Simulation summary

We ran r²SCAN on Cs₃O₈Ta₂Y (P-3m1, #164) and found that its m_h (∥ ab) is 4.9 m_0 and its effective mass of holes in the c direction is 3.8 m_0.

When Cl₆HgMn (R-3m, #166) is calculated with r2SCAN+U+rVV10, the formation energy relative to the convex hull is 145 meV/atom, the D_calc is 2.77 g/cm^3 and the E_form (SOC) is -0.766 eV atom⁻¹.

When PS₄V (P-1, #2) is calculated with r2SCAN+rVV10, the Néel temperature is 20 K, the magnetic ordering temperature in the mean-field approximation is 71 K, the θ_CW is 48 K, the magnon energy bandwidth is 40 meV, the max. magnon speed is 3.4 km/s and the minimum spin-wave velocity is 0.29 km/s.

When BiCrMg₂ (P2/m, #10) is calculated with r2SCAN+rVV10, the magnetization M is 0.23 μ_B/atom.

We ran HSE06 on C on Si's site next to Zr on Si's site in alpha-quartz SiO2 (P3221) and found that its binding energy ((C_{Si}–Zr_{Si})⁺¹ from C_{Si}⁺¹ + Zr_{Si}⁰, energy cost of separating the pair) is 1.02 eV, its binding energy ((C_{Si}–Zr_{Si})⁰ from C_{Si}⁰ + Zr_{Si}⁰, energy cost of separating the pair) is 0.66 eV and its binding energy ((C_{Si}–Zr_{Si})⁻¹ from C_{Si}⁰ + Zr_{Si}⁻¹, energy cost of separating the pair) is 1.73 eV.

When FeB-type hafnium monosilicide (Pnma, #62) is calculated with r2SCAN + SOC (remark: The undoped crystal's own electrons and holes change the coefficient by 10 μV/K or more up to 10²¹ per cm³ at 300 K, up to 10²¹ at 600 K and up to 10²¹ at 900 K, and the second set's often at heavier doping and lower temperature too. Those values, of which some even have their sign reversed, hang on the overlap, and on giving electrons and holes the same relaxation time. HSE06 gives these bands no gap), the intrinsic c-axis conductivity normalised by the relaxation time τ at 300 K is 99 ×10¹⁸ per Ω m s, the intrinsic c-axis conductivity normalised by the relaxation time τ at 600 K is 110 ×10¹⁸ per Ω m s and the intrinsic c-axis conductivity normalised by the relaxation time τ at 900 K is 120 ×10¹⁸ per Ω m s.

We ran PBEsol+DMFT on MnCo4Al5 (P4/mmm) (on the lattice of MnCo4Ga5) and found that its largest long-lived d-shell local moment in the paramagnetic state is 2.242 μB and its max. d-shell μ_inst is 2.754 μB.

We ran r2SCAN+rVV10 shifted to the HSE06 gap on GdLiSrTe₃ (Cmcm, #63) and found that its computed offset of the absorption onset above the band gap is 0.67 eV, its direct absorption onset at α = 10 μm⁻¹ is 2.66 eV, its linear absorption coefficient (direct transitions, 589 nm) is 0.071 per μm and its ideal solar cell efficiency for a 0.5 μm thick absorber with direct absorption only is 12.1 %.

We ran r2SCAN+rVV10 on Hf₂MnSe₆Tl₂ (C2/m, #12) (at 300 K) and found that its κ_ph is 0.76 W/(m K), its k_L (no isotope scattering) is 0.77 W/(m K), its phonon thermal conductivity for a grain size of 100 nm is 0.62 W/(m K), its thermal diffusivity α (lattice only) is 0.51 mm²/s, its volumetric heat capacity at constant volume is 1.49 MJ/(m³ K) and its heat-capacity-weighted anharmonic linewidth (% of frequency) is 4.2.

We ran r²SCAN on KNbO2 (P63/mmc) (remark: no self-trapped carrier was found) and found that its self-trapping energy of the electron polaron is 0.00 eV.

We ran HSE06 + SOC on Bi₄SeTe₅ (C2/m, #12) and found that its undoped Seebeck coefficient α at 300 K (scattering rate ∝ DOS) is -55 uV/K, its undoped Seebeck coefficient α at 600 K (scattering rate ∝ DOS) is -72 uV/K and its undoped Seebeck coefficient α at 900 K (scattering rate ∝ DOS) is -76 uV/K.

We ran r²SCAN on F₄KMoNaO₂ (P4/nmm, #129) and found that its CBM effective mass is 12.00 m_0.

When Mo₃S₆Te₂Zr (P3m1, #156) is calculated with HSE06+D3(BJ), the computed electronic band gap is 0.00 eV.

When PrZn3 (Pnma) is calculated with r²SCAN, the high-energy cut-off of the phonon spectrum is 25 meV.

We ran HSE06 on Cl₆NbRb₂ (I4/mmm, #139) and found that its computed electronic band gap is 1.58 eV.

When the PtPb₄/Cd₂SeTe(110) interface is calculated with r²SCAN, the interfacial energy γ is 0.39 J m-2.

When As₄Se₅ (P2₁/m, #11) (on the lattice of As4S5) is calculated with rVV10, the lowest zone-centre optic mode frequency (negative when imaginary) is 16.34 cm⁻¹.

When Dy2Zn(SO4)2(TeO3)2 (P-1) is calculated with r²SCAN, the V_zz(S) is 1.74 ×10²¹ V/m², the η_Q(S) is 0.67, the S quadrupolar coupling constant C_Q (absolute value) is 2.92 MHz and the highest nuclear quadrupole resonance frequency of sulfur is 1.57 MHz.

We ran r2SCAN shifted to the HSE06 gap on CrO₈Sc₂Te (Cmmm, #65) and found that its computed offset of the absorption onset above the band gap is 0.23 eV, its direct absorption onset at α = 10 μm⁻¹ is 3.40 eV, its linear absorption coefficient (direct transitions, 589 nm) is 0.00 per μm and its ideal solar cell efficiency for a 0.5 μm thick absorber with direct absorption only is 6.8 %.

When Ba2CaPt4Zn3 (P-4m2) is calculated with r²SCAN, the DOS at the Fermi level (SOC included) is 0.37 per eV per atom.

When MgGeN2 (I-42d) is calculated with PBEsol, the bulk elastic modulus is 155 GPa.

When Eu₂S₄Sn (Pbam, #55) is calculated with r2SCAN+rVV10, the d ln M/d ln V is 0.01 and the hydrostatic bulk modulus is 63.2 GPa.

We ran r²SCAN on Al₂BaGa₂ (I4/mmm, #139) and found that its V_zz(Ba) is 2.25 ×10²¹ V/m², its η_Q(Ba) is 0.00, its Ba quadrupolar coupling constant C_Q (absolute value) is 12.8 MHz, its highest nuclear quadrupole resonance frequency of barium is 6.41 MHz, its V_zz(Ga) is -6.92 ×10²¹ V/m² and its η_Q(Ga) is 0.00.

We ran r²SCAN on Au₅Mg (C2/m, #12) and found that its DOS at the Fermi level (SOC included) is 0.28 per eV per atom.